First-principles data

Compound, Space group, Case, Method, Remark, Result
MnCu₁₄Sn, P4/mmm, -, PBEsol+SOC, -, magnetic moment 0.3 Bohr magnetons per atom
CaYON, P4/mmm, -, r²SCAN + spin-orbit coupling, -, valence-band spin-splitting energy 0.00 meV; VB spin-splitting coefficient α 0.00 eV Å; conduction-band spin splitting Δ_c 0.00 meV; k-linear conduction-band spin-splitting coefficient 0.00 eV Å
Li₂SnGeSe₄, Cm, -, r²SCAN+rVV10, -, Ge–Se nearest-neighbor distance 2.35 Å; Li–Se nearest-neighbor distance 2.56 Å; Sn–Se nearest-neighbor distance 2.79 Å
P-4m2 InGaP2(001) [zincblende (100)] on P-3m1 CaZn2As2(10-11), -, -, r²SCAN+rVV10, -, work per unit area to separate the interface into two free surfaces 0.776 J/m2; shortest distance across the interface 2.41 Å; interface dipole barrier 0.721 eV
AuNiO₂, C2/c, -, PBEsol+DMFT, -, largest local d moment surviving at long times in the paramagnet 1.568 μB; largest instantaneous d-shell moment m_inst 1.733 μB
Ca₂AuIn, P4/mmm, -, r2SCAN meta-GGA, -, width of the hyperbolic frequency range 0.00 eV; mean imaginary part of the interband dielectric function from 800 to 2500 nm 30
TiGe₂ on top of Ga₂AsSb(001), -, -, r²SCAN with HSE06 band edges, this method failed a lab check: a barrier's change between two contacts on one III–V crystal; this method failed a lab check: a barrier's change between two nitrides or other such compounds on Si or Ge, E_c − E_F at the interface 0.0412 eV; E_F − E_v at the interface 0.370 eV
C12H17NO4S, P21, -, HSE06 hybrid DFT, -, calculated direct band gap 5.27 eV; calculated band gap in the presence of spin-orbit coupling 5.21 eV
paradamite (Zn₂(AsO₄)(OH)), -, mobile holes (h⁺), r²SCAN + spin-orbit coupling, -, "S (600 K, doping 1e+18 cm⁻³) 785 μV K⁻¹; S (600 K, doping 1e+19 cm⁻³) 586 μV K⁻¹; S (600 K, doping 1e+20 cm⁻³) 388 μV K⁻¹; S (600 K, doping 1e+21 cm⁻³) 190 μV K⁻¹"
ε-TiO, -, "Ce_Ti center (6-fold site), 5.56% Ce", HSE06 hybrid DFT, "doubtful: the average over energy may be far from the value at the Fermi level itself, and can even change the other way", "near-Fermi-level density of states (DOS, window half-width ≈ 0.4 eV) 0.086 states/eV per atom"
MgPdCuAg, F-43m, -, r2SCAN meta-GGA, -, average net Bader charge per Mg atom 1.59 e; average net Bader charge per Pd atom -0.99 e; average net Bader charge per Cu atom -0.02 e; average net Bader charge per Ag atom -0.59 e
CaMgFe₄O₈, P3̄1m, -, HSE06 hybrid DFT, -, formation energy from the elements -2.0 eV/atom
In₂Bi, Fm3̄m, -, SCAN, -, formation energy from the elements 0.1 eV/atom
SrCaMgSbAs, Cmc21, -, r²SCAN+rVV10, -, magnitude of C_Q(As) 36.4 MHz; highest nuclear quadrupole resonance frequency of arsenic 18.9 MHz
Ge/Zn0.8125Cd0.1875S on ZnS0.75Te0.25(110), -, -, HSE06 + spin-orbit coupling, this method failed a lab check: barrier for electrons, conduction band offset of the second layer with respect to the first layer 0.067 eV
VRuO₄, Cmmm, on the lattice of TaRuO4, DFT (PBEsol), -, magnetic moment 0.0 Bohr magnetons per atom